DFT results

[r²SCAN] La₃NiPt (No. 11): incompressibility = 42 GPa
[r2SCAN+U] Mo2O5 (I-4): incompressibility = 144 GPa
[SevenNet-l3i5+D3(BJ) (machine-learned potential)] ordered Rb₀.₇₅K₀.₂₅GaH (No. 6): incompressibility = 31 GPa
[r2SCAN+U] FeIn₂TiO₆ (No. 1): incompressibility = 169 GPa
[r²SCAN] ScHf₂Ni₄Si₄ (No. 71): incompressibility = 174 GPa
[r²SCAN] Sr₂MgPd₃As₄ (No. 115): incompressibility = 83 GPa
[r²SCAN] Sc₃MnSi₃ (No. 12): incompressibility = 102 GPa
[r²SCAN] Y₄IrSn₃ (No. 25): incompressibility = 76 GPa
[r2SCAN+U] Bi₂Cr₃O₈ (No. 186): incompressibility = 57 GPa
[PBEsol] TaMoInC (P-3m1): incompressibility = 185 GPa
[r2SCAN+U] CrSbO4 (I-4m2): incompressibility = 166 GPa
[r²SCAN] Sr₃Ta₂O₈ (No. 88): incompressibility = 117 GPa
[r²SCAN] Nb3V2W2 (C2/m): incompressibility = 211 GPa
[r²SCAN] Cu₂GeSe₂S (No. 36): incompressibility = 71 GPa
[r2SCAN+U] BaV₃O₈ (No. 11): incompressibility = 73 GPa
[PBEsol] ordered FrZn₀.₅Cd₀.₅As (No. 187), superlattice with 2/2 periodicity: incompressibility = 30 GPa
[PBEsol] CuGeBiTe (No. 160): incompressibility = 53 GPa
[r2SCAN+rVV10] KSmSe₂ (No. 166): incompressibility = 40 GPa
[PBEsol] MnP-type palladium monosilicide, at p = 3 GPa: incompressibility = 187 GPa
[r²SCAN] HfCoRhAl (F-43m): incompressibility = 183 GPa
[r²SCAN] SrPd₂GeSi (No. 129): incompressibility = 101 GPa
[r2SCAN+rVV10] ordered Zn₆Ga₀.₅Al₁.₅Sb₄Te₅ (No. 1): incompressibility = 51 GPa
[r2SCAN+rVV10] PdIrSe6 (P-1): incompressibility = 43 GPa
[r²SCAN] TiSnO₄ (No. 7): incompressibility = 204 GPa
[r²SCAN] Sr₃Pd₆Ga₂ (No. 229): incompressibility = 78 GPa
[r2SCAN+U] Ba₂MnHfO₆ (No. 225): incompressibility = 173 GPa
[r2SCAN+rVV10] YSc₆Te₈ (No. 225): incompressibility = 61 GPa
[r²SCAN] MgRhIrSn (No. 216): incompressibility = 181 GPa
[r2SCAN+U] Cu₁₁O₂(AsO₄)₆ (No. 2): incompressibility = 87 GPa
[r2SCAN+rVV10] BaCdInBi₂ (No. 166): incompressibility = 36 GPa
[MACE-MPA-0 (machine-learned potential)] TaNiCo (No. 194): incompressibility = 255 GPa
[r²SCAN] La₃Au₂In₃ (No. 189): incompressibility = 64 GPa